Zn2Mg3Sr4 in C2/m by r²SCAN => interband part of Im ε(ω) at a photon energy of 0.5 eV 96, interband part of Im ε(ω) at a photon energy of 0.75 eV 53, interband part of Im ε(ω) at a photon energy of 1 eV 33, interband part of Im ε(ω) at a photon energy of 1.25 eV 21, interband part of Im ε(ω) at a photon energy of 1.5 eV 14, interband part of Im ε(ω) at a photon energy of 2 eV 8.5
Y4P3 in R-3m by r²SCAN+rVV10 => interband part of Im ε(ω) at a photon energy of 3 eV 8.8, interband part of Im ε(ω) at a photon energy of 5 eV 7.1